{"compound": "As3Sr2Zn2", "space_group": "C2/m, monoclinic", "method": "PBEsol", "volume of the unit cell (Z = 4) [Å³]": 653.4}
{"compound": "As7K2Rb", "space_group": "Cc, monoclinic", "method": "r2SCAN", "volume of the unit cell [Å³]": 1346, "number of atoms in the cell": 40, "volume per atom [Å³]": 33.65}
{"compound": "cubic perovskite cesium lead fluoride", "method": "SevenNet-0 (machine-learned potential)", "volume of the unit cell [Å³]": 117.6, "number of atoms in the cell": 5}
{"compound": "Na3S2Se2Ta", "space_group": "Fmm2, orthorhombic", "method": "HISS", "volume of the unit cell (Z = 4) [Å³]": 965.5, "volume per atom [Å³]": 30.17}
{"compound": "AcAg3O6Y2", "space_group": "P6_3/mcm, hexagonal", "method": "r2SCAN", "volume of the unit cell (Z = 2) [Å³]": 431.3}
{"compound": "Cs2AgInCl6 double perovskite", "space_group": "Fm-3m", "method": "PBEsol", "volume of the unit cell (40 atoms) [Å³]": 1120}
{"compound": "ZrMnGe", "space_group": "I4/mmm", "method": "PBEsol", "volume of the unit cell (Z = 4) [Å³]": 190.6, "volume per atom [Å³]": 15.89}
{"compound": "MgP2", "space_group": "I4_122, tetragonal", "method": "PBEsol", "volume of the unit cell [Å³]": 253.6, "number of atoms in the cell": 12}
{"compound": "Br5LaSn", "space_group": "Amm2, orthorhombic", "method": "optB86b-vdW", "volume of the unit cell (Z = 2) [Å³]": 456.3}
{"compound": "F7Fe2Mg", "space_group": "P1, triclinic", "method": "r²SCAN+U", "volume of the unit cell [Å³]": 233.8, "number of atoms in the cell": 20}
{"compound": "B2 VRu", "space_group": "Pm-3m", "method": "LAK", "volume of the unit cell (2 atoms) [Å³]": 27.59}
{"compound": "α-Ti", "space_group": "P63/mmc", "method": "revTPSS", "volume of the unit cell (2 atoms) [Å³]": 33.50}